Calculated properties

1. LiFeSi2O6 clinopyroxene (space group P21/c), at 600 K: r²SCAN+U median mean free path of heat-carrying phonons 6.0 nm, median vg (heat carriers) 3.7 km/s, median lifetime of heat-carrying phonons 1.4 ps
2. Li4CoSnO6 (space group C2): r²SCAN+U energy above the ground-state hull 19 meV/atom, crystal density 4.64 g/cm3, formation enthalpy with spin-orbit coupling -1.887 eV atom⁻¹